Calculated properties

formula & symmetry & theory & result \\
\hline
Sr2ZnN2 & I4/mmm & DFT-PBEsol & conventional cell volume 186.1 Å³; number of atoms in the cell 10; volume per atom 18.61 Å³ \\
Nb$_3$Cu & No. 65 & DFT-PBEsol & conventional cell volume (Z = 2) 128.5 Å³ \\
HfTi$_2$SiC$_4$ & No. 156 & DFT-PBEsol & conventional cell volume 102.3 Å³; number of formula units Z 1 \\
ZrPd$_2$Ga & No. 194 & hybrid DFT (HSE06) & conventional cell volume (Z = 2) 136.1 Å³; volume per atom 17.02 Å³ \\
Y$_4$Rh$_9$Ge$_5$ & No. 166 & DFT (r2SCAN) & conventional cell volume (hexagonal axes, Z = 3) 918.0 Å³ \\
Ta$_2$Rh$_3$Ge & No. 194 & DFT (r2SCAN) & conventional cell volume 182.2 Å³; number of atoms in the cell 12 \\
Li$_2$Al$_7$Si$_3$As$_4$ & No. 119 & DFT (r2SCAN) & conventional cell volume 665.6 Å³; number of atoms in the cell 32 \\
CsNa$_2$Sb & No. 166 & hybrid DFT (HSE06) & conventional cell volume (hexagonal axes) 471.5 Å³; number of atoms in the cell 12 \\
MnCl3 & R3 & rVV10 & conventional cell volume (hexagonal axes) 544.5 Å³; number of formula units Z 6 \\
Ta2CSe2 & R-3m & r2SCAN+rVV10 & conventional cell volume (hexagonal axes) 260.9 Å³; number of formula units Z 3; volume per atom 17.39 Å³ \\
TaIrO$_4$ & No. 14 & DFT (r2SCAN) & conventional cell volume 123.1 Å³; number of formula units Z 2 \\
TiIn7 & Amm2 & DFT (r2SCAN) & conventional cell volume (16 atoms) 397.9 Å³ \\
PtCu$_2$ & No. 63 & HSE03 & conventional cell volume 157.6 Å³; number of atoms in the cell 12 \\
Sr$_3$Er$_2$O$_6$ & No. 167 & hybrid DFT (HSE06) & conventional cell volume (hexagonal axes, Z = 6) 1034 Å³ \\
Mg$_4$SSe$_2$Te & No. 5 & hybrid DFT (HSE06) & conventional cell volume 431.0 Å³; number of atoms in the cell 16 \\
Na2SnSe3 & Cc & r2SCAN+rVV10 & conventional cell volume (24 atoms) 647.5 Å³; volume per atom 26.98 Å³ \\
InGaZnO$_4$ & No. 160 & PET-OMat-S (machine-learned potential) & conventional cell volume (hexagonal axes) 255.7 Å³; number of formula units Z 3 \\
Hf5Ru4Co & P4/mmm & DFT-PBEsol & conventional cell volume 162.4 Å³; number of atoms in the cell 10 \\
columbite-type CaNb$_2$O$_6$ & - & hybrid DFT (HSE06) & conventional cell volume (36 atoms) 454.3 Å³ \\
Sn & No. 206 & PET-OMat-S (machine-learned potential) & conventional cell volume (16 atoms) 526.5 Å³ \\
MnCo$_2$B$_4$ & No. 71 & DFT (r2SCAN) & conventional cell volume (14 atoms) 107.4 Å³ \\
CaZn$_{12}$ & No. 139 & DFT (r2SCAN) & conventional cell volume 399.1 Å³; number of atoms in the cell 26; volume per atom 15.35 Å³ \\
VW$_3$N$_5$ & No. 8 & DFT-PBEsol & conventional cell volume (Z = 2) 183.4 Å³; volume per atom 10.19 Å³ \\
TlSeO2F & P21/m & SevenNet-0 (machine-learned potential) & conventional cell volume 229.2 Å³; number of atoms in the cell 10 \\
Nb$_3$Cu$_2$Sn$_2$ & No. 123 & DFT (r2SCAN) & conventional cell volume 132.6 Å³; number of formula units Z 1; volume per atom 18.94 Å³ \\
LaYTi$_2$S$_6$ & No. 225 & DFT-PBEsol & conventional cell volume (Z = 4) 793.9 Å³ \\
KMgSbBr$_4$Cl$_2$ & No. 5 & WC & conventional cell volume 593.3 Å³; number of atoms in the cell 18 \\
Ti$_2$RuNiGe$_2$ & No. 31 & PET-OMat-S (machine-learned potential) & conventional cell volume (12 atoms) 177.1 Å³ \\
Li2PbO3 & C2/c & MACE-MPA-0 (machine-learned potential) & conventional cell volume (Z = 4) 270.7 Å³ \\
Fe$_2$Ga$_3$Ge & No. 227 & DFT (r2SCAN) & conventional cell volume 1346 Å³; number of formula units Z 16; volume per atom 14.02 Å³ \\
SrCuTeO$_6$ & No. 162 & SevenNet-l3i5 (machine-learned potential) & conventional cell volume (18 atoms) 260.5 Å³ \\
AlB5N4P2 & P3m1 & PBE+D3(BJ) & conventional cell volume 113.6 Å³; number of formula units Z 1 \\